r²SCAN predicts that CrPd8 (I4/mmm) (remark: not the ground state) has a magnetic moment per formula unit of 2.26 μB.
r²SCAN+rVV10 predicts that Ba2Gd2Sn3Te8 (P2) has a total spin moment of 0.00 μB/formula unit.
r²SCAN+rVV10 gives As2Au3Cs3 (P63mc) a magnetic moment of 0.00 μB per formula unit.
r²SCAN predicts that MnNiRbS3 (P21/m) has a total magnetic moment of 0.00 μB/formula unit.
r²SCAN+rVV10 gives Na2Se2Zn (Ibam) a total magnetic moment of 0.00 μB/formula unit.
r²SCAN predicts that GeNaPd2PtSi (Imm2) has a net moment of 0.00 μB/formula unit.
DFT-LDA predicts that FOTi (P4/mmm) has a total spin moment of 0.00 μB/formula unit.
r²SCAN predicts that Fe3Co2Ni7 (P-4m2) (remark: another spin order may be lower) has a total spin moment of 17.05 μB per formula unit.
r²SCAN predicts that FeMnNi6 (P4/mmm) has a magnetic moment of 7.66 μB per formula unit.
r²SCAN+rVV10 predicts that AlCs2GdTe4 (I-42m) (remark: the magnetic order is undecided) has a total spin moment per formula unit of 7.00 μB.
r²SCAN predicts that Ag3Mg9Sr (C2/m) has a magnetic moment of 0.00 μB per formula unit.
r²SCAN gives Co3Ni (I4/mmm) a total magnetic moment per formula unit of 6.13 μ_B.
r²SCAN+rVV10 gives AlCsS3 (P21/c) a magnetic moment of 0.00 μB per formula unit.
r²SCAN+rVV10 gives S6Sb2Si3 (I-43m) a magnetic moment per formula unit of 0.00 μB.
GGA-PBE gives RbSbF6 (R-3) a magnetic moment per formula unit of 0.00 μB.
r²SCAN predicts that Cu2Nb2O7 (C2/m) (remark: another spin order may be lower) has a net magnetisation of 2.00 μB per formula unit.
r²SCAN gives Fe2Al (I4/mmm) (remark: doubtful: it relaxed to a cell whose proportions differ from the given one's by over 8%) a total magnetic moment per formula unit of 4.91 μB.
r²SCAN gives Al2BFe6 (P-62m) a net moment of 14.52 μB/formula unit.
r²SCAN predicts that NaBaRhH6 (F-43m) has a net moment per formula unit of 0.00 μB.
r²SCAN+U+rVV10 gives Fe2Ni2O9Se2 (P321) a magnetic moment of 0.00 μB per formula unit.
r²SCAN+rVV10 predicts that O6ReTa (Cm) has a net magnetisation of 0.00 μB per formula unit.
r²SCAN predicts that Ba2O5Sc2 (P4/nmm) has a magnetic moment of 0.00 μB per formula unit.
r²SCAN predicts that AgF7Fe2 (P-1) has a total magnetic moment of 0.00 μB per formula unit.
r²SCAN-L gives CuTi3 (Fm-3m) (remark: doubtful: the cells may be in different spin or electronic states, so their differences needn't come from the stated change; another spin order may be lower) a net magnetic moment of 2.91 μB/formula unit.
r²SCAN+rVV10 gives As2Ca5 (P-1) a total magnetic moment per formula unit of 0.00 μ_B.
PBEsol+SOC gives V2Sn2S7Se (P3m1) (remark: another spin order may be lower) a total magnetic moment per formula unit of 2.0 μB.
r²SCAN predicts that As3ClO12Sr5 (P63/m) has a magnetic moment of 0.00 μB/formula unit.
r²SCAN+rVV10 predicts that Li3AlF6 (Pna21) has a magnetic moment of 0.00 μB/formula unit.
r²SCAN+rVV10 gives IrNiTaTe2 (Pnma) a magnetic moment of 0.00 μB per formula unit.
r²SCAN predicts that Zn3Si2O7 (P21) has a total magnetic moment of 0.00 μB per formula unit.
r²SCAN predicts that Ga5Pd (I4/mcm) has a total spin moment per formula unit of 0.00 μB.
r²SCAN predicts that Ni4Sb3Te2 (P-6m2) has a total magnetic moment per formula unit of 0.00 μB.